Compound & Space group & System & Method & Remark & Result \\
\hline
AgCuAs₂O₆ & C2/c, no. 15 & - & r²SCAN & elastically unstable & single-crystal elastic constant C46 -11.6 GPa \\
Cu3ReCl2F6 & C2/m & - & r²SCAN+rVV10 & - & Re-projected spin moment magnitude from a calculation with spin-orbit coupling 1.29 μ_B; total spin magnetic moment with spin-orbit coupling 1.94 μB per formula unit \\
Na₂Zr₆Ta₃C₆O₆ (001) surface & C2/m, no. 12 & - & r²SCAN & - & work function φ 1.52 eV \\
amorphous Te-As (42 at.% As, balance Te) & - & - & r²SCAN+rVV10 & a learned potential made the glass & harmonic phonon specific heat at 500 K 0.234 kJ/(kg K); harmonic phonon specific heat at 600 K 0.234 kJ/(kg K) \\
Ba₄AgCuO₆ & Cmcm, no. 63 & - & r²SCAN shifted to the HSE06 gap & - & calculated blueshift of the absorption onset from the bandgap 0.14 eV; optical absorption edge at 10 μm⁻¹ (direct transitions only) 2.50 eV; direct-transition absorption coefficient α(589 nm) 0.00 per μm; ideal solar cell efficiency for a 0.5 μm thick absorber with direct absorption only 13.0 % \\
Rb4U3SnO12 & Im-3m & 119Sn Mössbauer spectrum & r²SCAN & - & Sn Mössbauer isomer shift with respect to CaSnO₃ or SnO₂ 4.21 mm/s; QS(Sn) 0.00 mm/s \\
CaSbAsO₆ & P3̄1c, no. 163 & - & r²SCAN & - & ωLO,max 734 cm⁻¹ \\
ZnP₂S₆ & C2/c, no. 15 & point defect In_Zn & r²SCAN with HSE06 band edges & further charges may be stable & transition level (+/-) above Ev 1.84 eV; transition level (+/-) below Ec 1.20 eV; transition level (-/3-) above Ev 2.11 eV; transition level (-/3-) below Ec 0.94 eV \\
CaO(100)/AlF₃(011̄2) & - & - & r²SCAN+rVV10 & - & ideal work of separation (W_sep) 0.360 J/m²; d_min (film–substrate) 2.39 Å; interface dipole (ID) -0.0130 eV \\
Hf₄Zr & I4/m, no. 87 & - & PBEsol & - & lowest zone-centre optic mode frequency (negative when imaginary) 82.18 cm⁻¹; phonon-limited in-plane resistivity ρab at room temperature 39.64 μΩ-cm; phonon-limited resistivity along the c axis at room temperature 42.79 μΩ-cm; λ 1.115; mean free path of electrons at room temperature 1.978 nm \\
Al₂BAs₃ & Imm2, no. 44 & - & TASK & - & calculated E_gap 1.44 eV \\
orthorhombic FeGaO₃ & - & - & r²SCAN+U & without LO-TO splitting & top zone-centre optical mode 749 cm⁻¹ \\
IrF₃(101̄4)/BaTe(100), fit 2 & - & - & r²SCAN+rVV10 & - & ideal work of separation (W_sep) 2.16 J/m²; d_min (film–substrate) 2.36 Å; interface dipole (ID) 2.93 eV \\
LiNbIrAl & F-43m & - & PET-OMAD-S (machine-learned potential) & without LO-TO splitting & top zone-centre optical mode 434 cm⁻¹ \\
ecandrewsite (ZnTiO₃) & - & +1.2% (0001) biaxial strain & PET-OMat-S (machine-learned potential) & - & mean atomic volume 10.9 Å^3/atom \\
Cu₄SiP₈ & I4₁/a, no. 88 & point defect Se_P, 16f position, fractional coordinates 0.09, 0.14, 0.37, synthesis conditions most favouring the defect & r²SCAN with HSE06 band edges & - & ΔHf (EF = E_VBM + Eg/2) 1.07 eV \\